| Formula | Space group | Case | Functional | Result | experiment |
|---|---|---|---|---|---|
| Hf$_{2}$RuPt | #63 | - | r2SCAN meta-GGA | calculated band gap including spin-orbit coupling 0.00 eV | - |
| Sr$_{2}$CaPd$_{8}$Pt | #166 | - | r2SCAN meta-GGA | calculated band gap including spin-orbit coupling 0.00 eV | - |
| Rb$_{2}$CmNb$_{2}$O$_{7}$ | #63 | - | r2SCAN meta-GGA | calculated band gap including spin-orbit coupling 0.00 eV | - |
| CoIr$_{5}$ | #65 | - | r2SCAN meta-GGA | calculated band gap including spin-orbit coupling 0.00 eV | - |
| Ca$_{6}$Pt$_{2}$Ag | #71 | - | r2SCAN meta-GGA | calculated band gap including spin-orbit coupling 0.00 eV | - |
| Hf4ZnGa3 | Pmm2 | - | r2SCAN meta-GGA | calculated band gap including spin-orbit coupling 0.00 eV | - |
| Mg$_{5}$Rh$_{4}$Bi | #123 | - | r2SCAN meta-GGA | calculated band gap including spin-orbit coupling 0.00 eV | - |
| AlSb$_{1-x}$P$_{x}$ (x = 0.891) | #216 | randomly mixed alloy | HSE06 hybrid DFT | calculated band gap including spin-orbit coupling 1.93 eV; calculated bandgap bowing coefficient b 2.96 eV; bowing parameter with spin-orbit coupling 3.39 eV | - |
| Na$_{3}$La$_{2}$PaS$_{6}$ | #12 | - | r2SCAN meta-GGA | calculated band gap including spin-orbit coupling 0.00 eV | - |
| La$_{2}$Pt$_{3}$Sb | #69 | - | r2SCAN meta-GGA | calculated band gap including spin-orbit coupling 0.00 eV | - |
| Cs$_{4}$AcU$_{3}$Se$_{8}$ | #166 | - | r2SCAN+rVV10 | calculated band gap including spin-orbit coupling 0.00 eV | - |
| MgHg4Se5 | I-4m2 | - | r2SCAN+rVV10 | calculated band gap including spin-orbit coupling 0.00 eV | - |
| La$_{2}$Au$_{3}$ | #166 | - | r2SCAN meta-GGA | calculated band gap including spin-orbit coupling 0.00 eV | - |
| VNiRhIr | #47 | - | r2SCAN meta-GGA | calculated band gap including spin-orbit coupling 0.00 eV | - |
| LaTa3O9 | Pmma | - | HSE06 hybrid DFT | calculated band gap including spin-orbit coupling 3.80 eV | LaTa3O9 (perovskite): band gap 3.87 eV |
| La$_{2}$MgCoSb | #123 | - | r2SCAN+rVV10 | calculated band gap including spin-orbit coupling 0.00 eV | - |
| Pd$_{7}$InP$_{2}$Te$_{2}$ | #139 | - | r2SCAN meta-GGA | calculated band gap including spin-orbit coupling 0.00 eV | - |
| La$_{3}$NiAu | #12 | - | r2SCAN meta-GGA | calculated band gap including spin-orbit coupling 0.00 eV | - |
| ThCuSb | #187 | - | HSE06 hybrid DFT | calculated band gap including spin-orbit coupling 0.00 eV | - |
| La4Ir3Pd | Pmm2 | - | r2SCAN meta-GGA | calculated band gap including spin-orbit coupling 0.00 eV | - |
| Ca3Ag6Sn5 | Immm | - | r2SCAN meta-GGA | calculated band gap including spin-orbit coupling 0.00 eV | - |
| NbTe$_{2}$ | #160 | - | r2SCAN+rVV10 | calculated band gap including spin-orbit coupling 0.00 eV | NbTe2 (phase not stated): band gap 0 eV (metallic, no gap) |
| Ca$_{4}$FeSn$_{8}$ | #25 | - | r2SCAN meta-GGA | calculated band gap including spin-orbit coupling 0.00 eV | - |
| HfCo$_{6}$Zn$_{5}$ | #65 | - | r2SCAN meta-GGA | calculated band gap including spin-orbit coupling 0.00 eV | - |